First-principles data

r2SCAN gives a dilute Zn solute in AuCu3-type YTl3 (Pm-3m) (remark: it replaces Tl) a heat of solution at saturation of 0.43 eV and a change of volume of -10.6 Å³ per solute atom.
r²SCAN+rVV10 predicts that C7H3CdNO4 (P21/c) has a bulk modulus of 27 GPa.
r2SCAN predicts that ZnMoO₄ (P2/c, monoclinic) (-1.5% strain applied along the [001] axis) has a calculated smallest direct gap of 2.581 eV. Measurements on unstrained ZnMoO4 (wolframite, P2/c) find a band gap of 3.22 eV.
r²SCAN+rVV10 predicts that C10H10Br2CdN2 (Pnnm) has a mean Bader charge (N) of -1.33 e, a mean Bader charge (H) of 0.09 e, a mean Bader charge (Cd) of 1.15 e, a mean Bader charge (C) of 0.20 e and a mean Bader charge (Br) of -0.65 e.
r2SCAN gives Nb₂BN (Cmcm, orthorhombic) a formation energy of -1.06 eV/atom.
r2SCAN gives Mg6PtIn (R-3m) a resistivity times mean free path along worst axis of 17.8 ×10⁻¹⁶ Ω m².
r2SCAN predicts that a BaTeF₆(100) slab (Fdd2, orthorhombic) (F termination above F and Ba, from the bulk band edges) has a surface electron affinity of 1.80 eV.
r2SCAN predicts that the (10-10) surface of Y6Ni20P13 (P-6) (ending in half a plane of Y over Ni) has a work function of 3.55 eV.
r2SCAN gives HfFeZn₄ (F4̄3m, cubic) a formation energy of -0.02 eV/atom.
r²SCAN+rVV10 with HSE06 band edges gives Mg replacing In in In₃AlSb₄ (I4̄2m, tetragonal) (site at 0 0 0, multiplicity 2, Wyckoff letter a) a transition level above valence band (0/-1) of 0.02 eV and a transition level below conduction band (0/-1) of 0.81 eV.
r²SCAN+U predicts that Nd2CoPtO6 (P21/c) (at 300 K) has a frequency below which heat is carried (50%) of 57 cm-1 and a frequency below which heat is carried (90%) of 148 cm-1.
r²SCAN+rVV10 predicts that SrSnOTe (Pnma) (at 300 K) has a lattice thermal conductivity of 1.2 W/(m K), an isotopically pure lattice thermal conductivity of 1.3 W/(m K), a lattice thermal conductivity in 100 nm grains of 1.0 W/(m K), a lattice thermal diffusivity of 0.84 mm²/s, an isochoric heat capacity of 1.48 MJ/(m³ K) and a heat capacity weighted anharmonic linewidth percent of frequency of 2.9.
r2SCAN gives Ba₂SrU₃N₈ (R3m, rhombohedral) a nearest neighbours (U–N) of 2.15 Å, a nearest neighbours (Sr–N) of 2.48 Å and a nearest neighbours (Ba–N) of 2.63 Å.
PBEsol predicts that Fe3CoB2 (Fmm2) has an energy of mixing from Fe2B and Co2B in the I4/mcm structure of -9.733 meV/atom, a Poisson's ratio (Hill average) of 0.262, a longitudinal speed of sound in a polycrystal of 7.739 km/s, a transverse speed of sound in a polycrystal of 4.396 km/s and an elastic Debye temperature of 711.5 K.
r2SCAN predicts that a neutral C vacancy in Nb4GaC2P (P-6m2) (C-rich) has a unrelaxed formation energy of 1.96 eV and a change of net moment of 0.0 μB.
r2SCAN predicts that RbHoO2 (R-3m) has an electron effective mass of 0.58 m_e.
LMBJ predicts that CO₂-III (pressurized to 2 GPa) has a calculated smallest direct gap of 10.02 eV.
HSE06 predicts that CoNi₅ (P4/mmm, tetragonal) has a calculated band gap of 0.00 eV.
r²SCAN+rVV10 shifted to the HSE06 gap gives MnAl₂Po₄ (I4̄2m, tetragonal) a refractive index at 589 nm (across c) of 3.32 and a refractive index at 589 nm (along c) of 3.65.
r2SCAN gives SrCaPt10 (Pmmm) a nearest neighbours (Pt–Pt) of 2.66 Å, a nearest neighbours (Ca–Pt) of 3.08 Å and a nearest neighbours (Sr–Pt) of 3.14 Å.
PBEsol predicts that Pb₃Hg₃SeTe₅ (Pmm2, orthorhombic) has a hole mass (harmonic mean over directions) of 0.415 m_e.
PBEsol gives MgTlBiCl₆ (P312, trigonal) a calculated band gap of 3.48 eV.
r²SCAN+rVV10 predicts that Fm-3m GeTe(100) on Fm-3m PbS(100) has a work of separation of 0.59 J/m² and a shortest distance across of 2.71 Å.
HSE06 + SOC predicts that n-type carriers in Pb₇SnTe₈ (Fm3̄m, cubic) has a highest power factor over relaxation time (with a coefficient of at least 100 microvolt per K, 300 K) of 4.0 ×10¹⁰ W/(m K² s), a highest power factor over relaxation time (with a coefficient of at least 100 microvolt per K, 600 K) of 13 ×10¹⁰ W/(m K² s) and a highest power factor over relaxation time (with a coefficient of at least 100 microvolt per K, 900 K) of 48 ×10¹⁰ W/(m K² s).
r2SCAN gives La3Ni2In3 (P-62m) a mean Bader basin volume (La) of 23.3 Å³, a mean Bader basin volume (Ni) of 21.1 Å³ and a mean Bader basin volume (In) of 29.5 Å³.
HSE06 + SOC gives hole-type charge carriers in Al₂GeSe (I4̄2d, tetragonal) a highest power factor over relaxation time (300 K) of 30 ×10¹⁰ W/(m K² s), a highest power factor over relaxation time (600 K) of 61 ×10¹⁰ W/(m K² s) and a highest power factor over relaxation time (900 K) of 83 ×10¹⁰ W/(m K² s).
r²SCAN+rVV10 gives Mg₂InSb₂ (P3̄m1, trigonal) a mean Bader charge (Mg) of 1.52 e, a mean Bader charge (In) of 0.54 e and a mean Bader charge (Sb) of -1.80 e.
r2SCAN gives Ba₃ScRuO₆ (R3̄c, rhombohedral) a density of 6.38 g/cm³, an energy above competing phases of 28 meV/atom and a cohesive energy of 5.79 eV/atom.
r²SCAN-L predicts that SrTiPt2Ga (I-4m2) (-1.5% biaxial strain in the (001) plane) has a calculated band gap of 0.00 eV.
r2SCAN predicts that Pd₄Si (Cmmm, orthorhombic) has a unscreened plasma energy of free electrons of 5.43 eV, a least unscreened plasma energy over polarisations of 4.69 eV, a plasmonic quality −ε1/ε2 at 633 nm of 0.20, a sunlight absorbed by an opaque piece of 39 %, a daylight through a 10 nm film of 28 % and a width of hyperbolic range of 0.00 eV.
HSE06 gives Sc₇SnS₅ (Cmcm, orthorhombic) a calculated band gap of 0.00 eV.
r²SCAN + SOC gives hole-type charge carriers in SrTe₃O₈ (P4₂/m, tetragonal) a Seebeck coefficient at 300 K (doping 1e+18 per cm³) of 638 μV/K, a Seebeck coefficient at 300 K (doping 1e+19 per cm³) of 440 μV/K, a Seebeck coefficient at 300 K (doping 1e+20 per cm³) of 246 μV/K and a Seebeck coefficient at 300 K (doping 1e+21 per cm³) of 74 μV/K.